Simulation summary

* Ca3Ag2Ge in #164: r²SCAN (remark: metallic, and in good metals electrons carry most of the heat) B/G ratio 1.66, longitudinal sound velocity 4.19 km s⁻¹, transverse sound velocity 2.42 km s⁻¹, average sound speed v_avg 2.69 km s⁻¹, T_Debye 276 K, lower limit of lattice thermal conductivity 0.60 W/m·K
* La2Cu3Sn in #69: r²SCAN ε_2 at 3 eV excluding the intraband (Drude) term 8.1, ε_2 at 5 eV excluding the intraband (Drude) term 8.2
* Sc2HfZn6 in P6/mmm: r²SCAN average atomic basin volume of scandium from Bader analysis 11.8 Å3, average atomic basin volume of hafnium from Bader analysis 16.0 Å3, average atomic basin volume of zinc from Bader analysis 18.7 Å3
* Y2IrSn in #123: r²SCAN 450 nm reflectance 50 %, 550 nm reflectance 49 %, 633 nm reflectance 55 %, 650 nm reflectance 56 %
* zinc-blende GaAs in F-43m, In on Ga's site next to N on As's site: r²SCAN association energy for In(Ga)[0] + N(As)[0] → (In(Ga)–N(As))[0] (isolated defects minus complex) 0.30 eV
* Ba3SrCa2S6 in Cm: HSE06 atomic volume 29 Å3/atom
* Ba2Rh3O9 in #197: HSE06 calculated band gap in one spin channel 3.69 eV
* MgRh/β-Ga2O3 (010) Schottky junction: r²SCAN interfacial energy σ -1.28 J m⁻²
* Cu2Ag2Zn3 in #12: r²SCAN density of states at the Fermi level 0.26 per eV per atom
* amorphous zirconium lanthanum germanium oxide (La/(Zr+La+Ge) = 0.34, Ge/(Zr+La+Ge) = 0.16): r2SCAN with HSE06's shift (remark: a learned potential made the glass) calculated Tauc gap 5.255 eV, refractive index at 633 nm 2.080
* Ni4N in #221, double counting: fixed, kelvin: 600: PBEsol+DMFT at 600 K with no U on the anions and a fixed double counting DMFT magnetic-ion character of the band-edge states (lesser of the two edge values, 0 if there is no gap or a broad band defines it) 0.00 %
* Tl2CuCdCl6 in #87: r2SCAN+rVV10 formation energy relative to the convex hull 29 meV/atom, energy of cohesion 2.96 eV/atom, crystallographic density D_x 5.33 g/cm³, formation enthalpy with spin-orbit coupling -1.115 eV/atom